Computed values

At the HSE06 level, K2MgSnTe4 in I-42m shows a volume of the conventional unit cell of 560.6 Å³ and a number of formula units Z of 2. At the r2SCAN level, Mn$_3$ScN$_4$ in #139 shows a volume of the unit cell (Z = 2) of 157.0 Å³ and a volume per atom of 9.810 Å³. According to vdW-DF, YInGa$_2$N$_4$ in #47 has a cell volume (8 atoms) of 103.3 Å³. According to LDA+U, LuIn3 in Pm-3m has a cell volume of 89.15 Å³ and a number of atoms in the cell of 4. According to HSE06, CsBaF3 in Pnma has a volume of the unit cell of 499.6 Å³ and a number of atoms in the cell of 20. At the r2SCAN level, Lu2AsS in I41/amd shows a unit cell volume of 337.9 Å³ and a number of atoms in the cell of 16. According to LDA, ZnRh$_2$In in #225 has a cell volume (16 atoms) of 230.1 Å³ and a volume per atom of 14.38 Å³. According to r2SCAN+rVV10, Ag$_2$HgGeTe$_4$ in #121 has a conventional cell volume (16 atoms) of 506.4 Å³ and a volume per atom of 31.65 Å³. At the r2SCAN+rVV10 level, BaAgScTe$_3$ in #63 shows a volume of the unit cell (24 atoms) of 727.2 Å³. According to r2SCAN, Ba$_8$HfTi$_7$O$_{24}$ in #107 has a volume of the unit cell (80 atoms) of 1051 Å³ and a volume per atom of 13.14 Å³. According to r2SCAN, BaAg2CuF6 in P21/c has a unit cell volume (Z = 2) of 312.0 Å³. At the vdW-DF-cx level, rutile MgF2 in P42/mnm shows a volume of the conventional unit cell (6 atoms) of 67.02 Å³. According to LDA, In$_2$SbTe in #123 has a unit cell volume of 110.8 Å³ and a number of atoms in the cell of 4. At the SCAN+rVV10 level, RbPS$_3$ in #71 shows a cell volume V (20 atoms) of 533.8 Å³. At the r2SCAN+rVV10 level, rubidium diuranate in #11 shows a unit cell volume (22 atoms) of 381.5 Å³. According to PBEsol, ZrSn$_3$O$_8$ in #71 has a unit cell volume (Z = 2) of 297.3 Å³. At the optB88-vdW level, ordered GeS$_{0.6}$Se$_{1.4}$ in #156 shows a unit cell volume of 342.9 Å³, a number of atoms in the cell of 15 and a volume per atom of 22.86 Å³. At the r2SCAN level, CaPd$_5$In$_2$ in #139 shows a conventional cell volume (Z = 2) of 279.0 Å³ and a volume per atom of 17.44 Å³. At the r2SCAN+rVV10 level, RbGe4BSe10 in I-4 shows a unit cell volume (Z = 2) of 1094 Å³ and a volume per atom of 34.20 Å³. According to r2SCAN, Pd2GaS3 in Cm has a unit-cell volume of 462.2 Å³ and a number of formula units Z of 4. At the r2SCAN level, BaMg$_2$F$_6$ in #62 shows a conventional cell volume (Z = 4) of 491.8 Å³. According to PBEsol, Mn$_8$Co$_3$NiAl$_4$ in #215 (remark: doubtful) has a cell volume of 181.1 Å³ and a number of atoms in the cell of 16. According to r2SCAN+rVV10+SOC, ZrPtS$_3$Te in #156 has a volume of the conventional unit cell (Z = 1) of 137.8 Å³. At the PET-OMAD-S (machine-learned potential) level, In$_2$HfC in #194 (remark: doubtful: it relaxed to a cell whose proportions differ from the given one's by over 8%) shows a unit cell volume (8 atoms) of 145.2 Å³. According to PBEsol, GeS2 in Fd-3m has a unit cell volume of 916.3 Å³ and a number of formula units Z of 16. At the r2SCAN level, TlGa3F12 in R-3m shows a unit-cell volume (hexagonal axes) of 846.7 Å³ and a number of atoms in the cell of 48. At the PBEsol level, NaTe in P63/mmc shows a cell volume (4 atoms) of 126.3 Å³. According to MACE-MPA-0 (machine-learned potential), GeTi$_3$O$_8$ in #21 has a cell volume (24 atoms) of 277.6 Å³. According to PBEsol, InBSbP in #156 has a unit cell volume (Z = 1) of 78.07 Å³. According to MACE-MPA-0 (machine-learned potential), kesterite CuAgZnSnS$_4$ has a cell volume of 351.3 Å³ and a number of atoms in the cell of 16. At the mBEEF level, V2MoRu in Fm-3m shows a conventional cell volume (16 atoms) of 217.9 Å³ and a volume per atom of 13.62 Å³. According to r2SCAN, potassium hexafluorophosphate in #148 has a cell volume V (hexagonal axes) of 310.6 Å³ and a number of atoms in the cell of 24.